Calculated properties

compound; symmetry; case; theory; calculated energy gap [eV]
IrNiCsBr₆; P312; -; hybrid DFT (HSE06); 3.20
shandite-type Tl₂Pd₃S₂; -; -; HSE06 with spin-orbit coupling; 0.00
SnGe3Se4; Pm; -; evGW0@PBEsol; 1.10
BaZnMoF7; P21/c; -; DFT (r2SCAN); 3.08
V₄Ge₂CN; P3̄m1; -; DFT (r2SCAN); 0.00
VPtSe4; C2/m; on the lattice of MnPtSe4; hybrid DFT (HSE06); 0.00
Fe6PbSi; R-3m; -; DFT-PBEsol; 0.00
ReW₅Ta; Fmm2; -; r2SCAN+rVV10; 0.00